DFT results

| Formula | Symmetry | Theory | Result |
|---|---|---|---|
| Ta2RuN3 | P-62m, #189 | r²SCAN | cell volume (6 atoms) 66.16 Å³ |
| Yb3TlN | Pm-3m, #221 | r²SCAN | cell volume (5 atoms) 110.2 Å³; volume per atom 22.03 Å³ |
| hexagonal magnesium boronitride | - | r²SCAN | cell volume 173.2 Å³; number of atoms in the cell 14; volume per atom 12.37 Å³ |
| Ti3V3Ge5 | C2/m | r²SCAN | cell volume 649.9 Å³; number of formula units Z 4 |
| BaGeTeO6 | P-6c2, #188 | r2SCAN+rVV10 | cell volume 260.8 Å³; number of atoms in the cell 18 |
| GaAl3N3P | Cm | GGA-PBEsol | cell volume 205.8 Å³; number of atoms in the cell 16 |
| LiY4Zn3 | I4/mmm | r²SCAN | cell volume (Z = 2) 370.9 Å³ |
| PbSe | I41/amd | r2SCAN+rVV10 | cell volume 455.4 Å³; number of atoms in the cell 16; volume per atom 28.46 Å³ |
| V2Ni10AsP | I4/mmm, #139 | r²SCAN | cell volume 326.4 Å³; number of formula units Z 2 |
| Ba2AcPaN4 | P2/m, #10 | r²SCAN | cell volume (8 atoms) 160.6 Å³ |
| Lu2SeS | P4/mmm, #123 | r²SCAN | cell volume 82.67 Å³; number of formula units Z 1; volume per atom 20.67 Å³ |
| Hg2MgSe2Te | I-4m2, #119 | revPBE0 | cell volume 369.7 Å³; number of formula units Z 2 |